At the an independent-particle absorption spectrum (r²SCAN+rVV10, shifted to HSE06's gap) level, cubic CsSnCl3 (space group Pm-3m) shows a photovoltaic efficiency limit for an absorber thickness of 100 nm of 21.8 %, a Δn at 589 nm of 0.000, a n(589 nm) of 2.40 and a computed absorption onset offset E_onset − E_g of 0.03 eV.